Computed values

Crystal & Symmetry & Theory & Field gradient Vzz at Sb [10²¹ V/m²] & Asymmetry η of the gradient at Sb & Frequency of ¹²¹Sb's highest NQR line [MHz] \\
\hline
cubic PtSbS & P213, No. 198 & r²SCAN+rVV10 & 29.32 & 0.00 & 115.5 \\